First-principles data

Within PET-OMat-S (machine-learned potential), WPt8 (space group I4/mmm) is found to have a wavenumber of the lowest-lying optical phonon at the Brillouin zone centre (negative if imaginary) of 85.71 cm⁻¹. rhombohedral Y2Cu3Zn8Al6 (space group R-3m) was studied in PBEsol, where its volumetric mass density equals 6.05 g/cm³ and its density of states at the Fermi level equals 0.23 per eV per atom. Within r2SCAN, hexagonal La3MnGa3Ge2 (space group P-62m) is found to have a formation enthalpy of -0.69 eV/atom. Within r2SCAN+rVV10, the (100) tetragonal K2CaZr(C2O4)4·8H2O surface (space group I-4) (O-terminated, with O (out of 3 O), C, half a plane of H, C, 2 O (out of 3 O), O, 2 H, 2 O and O beneath) is found to have a surface energy σ of 0.45 J m⁻². orthorhombic ZrPtAu (space group Cmcm) was studied in r2SCAN, where its CIELAB lightness L* equals 73, its CIELAB a* (+ red, − green) equals -3, its b* (CIELAB color) equals -3 and its CIELAB chroma equals 4. Within r2SCAN, tetragonal SmBi2O4I (space group P4/mmm) is found to have an effective mass of conduction electrons within the a–b plane of 0.19 m_0 and a me* along c of 0.53 m_0. trigonal NiMnSe2 (space group P-3m1) was studied in r2SCAN, where its energy above hull (E_hull) equals 12 meV/atom, its cohesive energy Ec equals 3.87 eV/atom and its volumetric mass density equals 6.33 g/cm³. amorphous In72Sn28 oxide was studied in r2SCAN+rVV10 (remark: a learned potential made the glass), where its Cahill-Pohl lower limit to the thermal conductivity at 300 K equals 0.92 W/(m K), its Cahill–Pohl κ_min in the high-temperature limit equals 1.0 W/(m K), its speed of sound (longitudinal) equals 5.16 km/s and its transverse speed of sound equals 2.58 km/s.